DFT results

Within DFT-r2SCAN, IrPt2Al3 in #123 is found to have a bulk resistivity times mean free path along the axis where the product is largest of 14.5 ×10⁻¹⁶ Ω m².
a-InHfGaOx (In:Hf:Ga = 75:20:5) was studied in r2SCAN+rVV10 (remark: a learned potential made the glass), where its Cahill-Pohl lower limit to the thermal conductivity at room temperature equals 0.89 W/mK, its high-temperature amorphous limit of thermal conductivity (Cahill–Pohl) equals 0.98 W/mK, its compressional wave velocity equals 4.87 km s⁻¹ and its shear-wave velocity VS equals 2.47 km s⁻¹.
CuBO2 in #122 (for T = 300 K) was studied in DFT-r2SCAN, where its lattice thermal conductivity equals 5.2 W/mK, its lattice thermal conductivity κ_pure of isotopically pure material equals 5.2 W/mK, its κL at 100 nm grain size equals 4.3 W/mK, its lattice contribution to the thermal diffusivity equals 1.6 mm²/s, its constant-volume heat capacity equals 3.26 MJ/(m³ K) and its heat-capacity-weighted relative anharmonic linewidth (% of phonon frequency) equals 3.5.
Within r2SCAN shifted to the HSE06 gap, CeIrH4 in #15 is found to have a refractive index n (λ → ∞) of 2.70, an ion-clamped dielectric constant of 7.29, a n at 589 nm of 2.89, a birefringence Δn at long wavelengths of 0.227, a birefringence at 589 nm of 0.305 and an E_onset (direct absorption, α = 1/μm) of 2.30 eV.
Hf5RhIr4 in #123 was studied in DFT (LDA) (remark: doubtful: it includes the strain energy of another functional's geometry), where its formation energy equals -0.9 eV atom⁻¹.
Within DFT-r2SCAN, Eu2Zn2As3 in #12 is found to have a μ0M of 1.02 T and a spin polarization at the Fermi level of 53 %.
Ca4As2HBr in #166 was studied in DFT-PBEsol, where its frequency of the lowest Γ-point optical mode (negative values denote imaginary frequencies) equals 57.06 cm-1, its orientationally averaged electronic relative permittivity εr,∞ equals 6.874 and its zero-frequency electronic refractive index (directional average) equals 2.622.
Within r2SCAN+rVV10, a-HfTaAlOx (Hf:Ta:Al = 59:22:19) (remark: a learned potential made the glass; this method failed its lab check; its conductivities tend to be low) is found to have a harmonic Allen-Feldman heat conductivity at room temperature of 0.814 W/mK and a thermal diffusivity D at room temperature of 0.325 mm²/s.
BaV10S16 in #2 was studied in DFT-r2SCAN, where its average net Bader charge per Ba atom equals 1.59 e, its average net Bader charge per V atom equals 1.50 e and its average net Bader charge per S atom equals -1.04 e.
Pd8SbAs2 in #12 was studied in DFT-r2SCAN, where its n(As 4s) per atom summed over filled states equals 1.6, its occupied As 4s band center relative to the Fermi level equals -12.24 eV, its n(As 4p) per atom summed over filled states equals 3.4 and its occupied As 4p band center relative to the Fermi level equals -5.03 eV.
Within r2SCAN+rVV10, a-Si0.054B0.652N0.293:H (8 at.% H, 2.475 g/cm3) (remark: a learned potential made the glass) is found to have a Cahill-Pohl lower limit to the thermal conductivity at room temperature of 1.9 W/mK, a high-temperature amorphous limit of thermal conductivity (Cahill–Pohl) of 3.5 W/mK, a compressional wave velocity of 11.6 km s⁻¹ and a shear-wave velocity VS of 6.78 km s⁻¹.
Within HSE06 + SOC, holes in Ca2NBr in #166 (remark: The holes are so heavy that they may hop rather than move in bands, which the calculation assumes) is found to have an absolute Seebeck coefficient S(T = 600 K) at doping level N = 1e+18 cm⁻³ of 908 uV/K, an absolute Seebeck coefficient S(T = 600 K) at doping level N = 1e+19 cm⁻³ of 710 uV/K, an absolute Seebeck coefficient S(T = 600 K) at doping level N = 1e+20 cm⁻³ of 512 uV/K and an absolute Seebeck coefficient S(T = 600 K) at doping level N = 1e+21 cm⁻³ of 313 uV/K.
Within DFT-r2SCAN, the CaCu6O8(1 1 1) surface in #225 is found to have a surface energy σ of 0.7 J m-2.
Within DFT-r2SCAN, CsMgAcF6 in #74 is found to have a hole effective mass along the c axis of 9.2 mₑ, a hole effective mass along the a axis of 11 mₑ and a hole effective mass along [010] of 21 mₑ.
Within RPA+ on HSE06's orbitals, Cr diffusing interstitially in SiC (4H, +1 charge state, unpaired electrons: 1) (remark: If the spin changes on the way, to 3 unpaired electrons, the barrier in r2SCAN could be as low as 3.01 eV; If the spin changes on the way, to 3 unpaired electrons, the barrier in HSE06 could be as low as 3.01 eV; If the spin changes on the way, to 5 unpaired electrons, the barrier in r2SCAN in the smaller cell could be as low as 3.12 eV; this method missed its lab check) is found to have a diffusion barrier in the (0 0 1) plane of 3.50 eV.
Within r2SCAN+rVV10, a-SnInGaZnOx (Sn:In:Ga:Zn = 39:24:21:16) (remark: a learned potential made the glass) is found to have a clamped-ion relative permittivity of 4.19 and a static dielectric constant ε0 of 14.4.
P42/mnm GeO2(100) on I4/mmm PbF4(001) was studied in r2SCAN+rVV10 with HSE06 band edges, where its valence-band offset (GeO2 minus PbF4) equals 1.17 eV and its conduction-band offset (GeO2 minus PbF4) equals 1.17 eV.
Within r2SCAN+rVV10, Ag4I3Br in #121 is found to have a formation energy relative to the convex hull of 37 meV per atom, a cohesive energy of the solid of 2.59 eV atom⁻¹, a ρ of 5.56 g/cm³ and a formation enthalpy with spin-orbit coupling of -0.261 eV atom⁻¹.
Within r2SCAN with HSE06 band edges, O-site F (F_O) in La3YO6 in #206 (in the growth limit that most favours this defect) (remark: further charges may be stable) is found to have an E_f(q = +1, EF = E_VBM) of -3.77 eV.
cubic SnO2 in #205 was studied in a photodiode's simulation (drift-diffusion, with HSE06's gap and AMSET on r2SCAN's bands), where its bandwidth-efficiency product equals 0.00 GHz.
MgNi2O3 in #71 was studied in N12, where its density of states N(E) averaged over approximately EF ± 0.4 eV equals 0.338 states/eV per atom, its electron spin polarization in an energy window around EF equals 8.54 % and its highest spin magnetic moment among all atomic sites equals 1.439 μB.
rhombohedral Bi2Te3(0001) on top of rhombohedral AgScO2(01-12) was studied in r2SCAN+rVV10, where its work of separation (WoS) equals 0.365 J m-2, its shortest interfacial contact distance equals 2.98 Å and its interface dipole barrier equals 0.0387 eV.
HfNbCGe in #164 (-1.2% (11-20) biaxial strain) was studied in DFT-r2SCAN, where its average volume per atom equals 15 Å³ per atom.
RaYbSi4N7 in #186 was studied in DFT-r2SCAN, where its electron density-of-states effective mass equals 17 mₑ, its effective DOS Nc (T = 300 K) equals 1.8e+21 per cm³, its splitting between the lowest CB and the next like-spin CB equals 0.00 eV, its hole eff. mass equals 2.4 mₑ, its mh* (DOS) equals 6.2 mₑ and its effective density of states in the valence band at room temperature equals 3.9e+20 per cm³.
Within r2SCAN+U, NiCoCrO4 in #91 is found to have an average volume per atom of 10 Å³ per atom.
Ag4Al3 in #146 was studied in DFT-r2SCAN, where its cell length a equals 7.594 Å and its c-axis length equals 6.895 Å.
Ta2MoZn in #123 was studied in DFT-r2SCAN, where its nearest-neighbour Ta–Mo distance equals 2.76 Å and its nearest-neighbour Ta–Zn distance equals 2.78 Å.
PtAuIn3 in P2/m (1 + 1 superlattice) was studied in v2-sregTM, where its theoretical VBM–CBM gap equals 0.0 eV.
Within r2SCAN + SOC, holes in Sr2CaBi2 in #164 (remark: The undoped crystal's own electrons and holes change the coefficient by 10 μV/K or more up to 10¹⁸ per cm³ at 600 K and up to 10¹⁹ at 900 K, and the second set's often at heavier doping and lower temperature too. Those values hang on the gap, and on giving electrons and holes the same relaxation time. r2SCAN usually makes a gap too narrow. HSE06 gives these bands a gap of 0.32 eV) is found to have an absolute Seebeck coefficient S(T = 300 K) at doping level N = 1e+18 cm⁻³ of 381 uV/K, an absolute Seebeck coefficient S(T = 300 K) at doping level N = 1e+19 cm⁻³ of 201 uV/K, an absolute Seebeck coefficient S(T = 300 K) at doping level N = 1e+20 cm⁻³ of 75 uV/K and an absolute Seebeck coefficient S(T = 300 K) at doping level N = 1e+21 cm⁻³ of 20 uV/K.
Ti3Zn4Ga2 in #12 was studied in DFT-r2SCAN, where its Bader volume averaged over Ti sites equals 11.7 Å³, its Bader volume averaged over Zn sites equals 15.9 Å³ and its Bader volume averaged over Ga sites equals 18.1 Å³.
In2GaAsPSb in #8 (strained +1.12% in shear between [100] and [010]) was studied in PET-MAD-S 1.6 (machine-learned potential) (remark: without LO-TO splitting), where its highest-frequency Γ mode without LO–TO splitting equals 335 cm-1.
LaYGa2O6 in #155 was studied in DFT (LDA), where its formation energy equals -3.0 eV atom⁻¹.